Simulation summary

We ran DFT-r2SCAN on AlB2-type U$_{2}$Ti and found that its formation enthalpy is -0.10 eV/atom.

We ran DFT-r2SCAN on cubic MnRuIrSi [F$\bar{4}$3m, No. 216] and found that its formation enthalpy is -0.58 eV/atom.

When monoclinic Cu$_{7}$GaAl$_{4}$ [C2/m, No. 12] is calculated with DFT-r2SCAN, the formation enthalpy is -0.16 eV/atom.

When tetragonal Sc$_{2}$Pd$_{4}$ZnGa [P4/mmm, No. 123] is calculated with MS0 (remark: doubtful: it includes the strain energy of another functional's geometry), the formation enthalpy is -0.89 eV/atom.